Simulation summary

Crystal & Symmetry & Method & Result \\
\hline
Zn2MoTi3 & P4/mmm, no. 123 & r²SCAN & Ti 3d partial density of states at the Fermi level per eV per Ti atom 1.05; Mo 4d partial density of states at the Fermi level per eV per Mo atom 0.68; Zn 3d partial density of states at the Fermi level per eV per Zn atom 0.017 \\
AuCu5Pd4 & P4/mmm, no. 123 & r²SCAN & Drude plasma frequency 5.80 eV; vF,rms 8.28 ×10⁵ m/s; figure of merit ρ0λ 12.7 ×10⁻¹⁶ Ω m²; plasma frequency along the direction where it is lowest 5.73 eV; Drude plasma energy (maximum over directions) 5.84 eV; product of resistivity and electron mean free path along the most favourable axis 12.2 ×10⁻¹⁶ Ω m² \\